Simulation summary

We ran r2SCAN+U on LiTlCoF6 (space group P42nm) and found that its NN Co–F separation is 2.03 Å, its NN Li–F separation is 2.03 Å and its NN Tl–F separation is 2.16 Å. We ran DFT-r2SCAN on orthorhombic La<sub>2</sub>CuAu (space group Pmc2<sub>1</sub>, no. 26) and found that its CIE 1976 lightness is 80, its CIELAB a* is 2, its b* (CIELAB color) is 11 and its C*<sub>ab</sub> is 12. When tetragonal Ru<sub>2</sub>Rh<sub>9</sub>Pt (space group P4/mmm, no. 123) is calculated with DFT-r2SCAN (remark: metallic, and in good metals electrons carry most of the heat), the Pugh ratio (K/G) is 1.74, the longitudinal sound velocity is 6.22 km s⁻¹, the transverse speed of sound is 3.55 km s⁻¹, the Debye velocity is 3.94 km s⁻¹, the θ<sub>D</sub> is 489 K and the κ<sub>L</sub>,min is 1.3 W/m-K. When Cl on O's site in amorphous Ta2O5 is calculated with DFT-HSE06 (remark: this method missed its lab check; a learned potential made the glass), the trap level σ over sites (vertical transition 0 → +1, energies from E<sub>v</sub>) is 0.14 eV. When PtO (space group P42/mmc) is calculated with DFT-r2SCAN, the avg. Bader charge (Pt) is 0.90 e and the avg. Bader charge (O) is -0.90 e. When monoclinic K<sub>2</sub>UHfN<sub>4</sub> (space group P2/m, no. 10) is calculated with DFT-r2SCAN, the hull distance is 0.0 meV per atom, the cohesive energy (E<sub>coh</sub>) is 5.34 eV/atom, the crystallographic density D<sub>x</sub> is 7.23 g/cm3 and the E<sub>form</sub> (SOC) is -1.281 eV/atom. When In on Cd's site in Cd2ZnTe3 (space group Cc) (site 4a at 0.0 0.25 0.5, in the growth that favours it most) is calculated with r2SCAN+rVV10 with HSE06 band edges (remark: further charges may be stable), the formation energy (E<sub>F</sub> = E<sub>g</sub>/2) is 0.13 eV. We ran vdW-DF2 on monoclinic Sc<sub>7</sub>InO<sub>12</sub> (space group Pm, no. 6) and found that its heat of formation is -3.5 eV/atom. When rhombohedral Au<sub>2</sub>Bi<sub>2</sub>Sb (space group R-3m, no. 166) is calculated with r2SCAN+rVV10, the density of states at the Fermi level with spin-orbit coupling is 0.48 per eV per atom. When the (100) surface of NiAg2Cu4 (space group I4mm) (4.1 Å film) is calculated with DFT (LDA) (remark: doubtful: the cells may differ in a second way, such as a distortion that only some of them made, so their differences needn't come from the stated change), the workfunction is 4.5 eV. When triclinic C<sub>16</sub>H<sub>12</sub>N<sub>3</sub>O<sub>4</sub>Re (space group P-1, no. 2) is calculated with r2SCAN+rVV10, the effective mass of holes at an angle of 14° to [110] is 6.6 mₑ and the effective mass of holes at an angle of 21° to [1−11] is 33 mₑ. We ran DFT-r2SCAN on GeSi11C12 (space group Pm) and found that its bulk elastic modulus is 225 GPa. We ran r2SCAN+rVV10 on cubic BaSnHf<sub>2</sub>O<sub>6</sub> (space group Fm-3m, no. 225) and found that its harmonic mean of the directional hole effective masses is 0.888 mₑ. When the Se vacancy (V<sub>Se</sub>) in monoclinic ordered Mg<sub>0.5</sub>Zn<sub>0.5</sub>Se (space group Cm, no. 8) (2a position (0.93, 0, 0.32), optimal growth conditions for forming this defect) is calculated with r2SCAN+rVV10 with HSE06 band edges, the formation energy E<sub>f</sub> of the defect with charge +2 for a Fermi level at the top of the valence band is -0.78 eV, the formation energy E<sub>f</sub> of the defect with charge +1 for a Fermi level at the top of the valence band is 1.20 eV, the formation energy E<sub>f</sub> of the defect with charge 0 for a Fermi level at the top of the valence band is 2.47 eV, the formation energy E<sub>f</sub> of the defect with charge -1 for a Fermi level at the top of the valence band is 5.19 eV and the formation energy E<sub>f</sub> of the defect with charge -2 for a Fermi level at the top of the valence band is 7.96 eV. We ran DFT-r2SCAN on the a-B<sub>0.9</sub>Zn<sub>0.1</sub>O<sub>1.45</sub>–Si interface (remark: a learned potential made the glass; this method failed its lab check) and found that its gate insulator density ρ<sub>ins</sub> is 1.905 g/cm3 and its electronic dielectric constant of the gate insulator is 2.090. When rhombohedral Ba<sub>2</sub>Pd<sub>6</sub>InSb (space group R-3m, no. 166) is calculated with DFT-r2SCAN, the Pd NQCC (absolute value) is 154 MHz, the highest nuclear quadrupole resonance frequency of palladium is 41.4 MHz, the principal component of the electric field gradient at the indium site is -28.9 ×10²¹ V/m², the indium electric field gradient (EFG) asymmetry parameter is 0.00, the In NQCC (absolute value) is 539 MHz and the highest nuclear quadrupole resonance frequency of indium is 89.8 MHz.